Ag2ZnSiSe2Te2 (C2) by PBEsol → average nearest-neighbor distance at the 4-coordinate Ag site 2.657 Å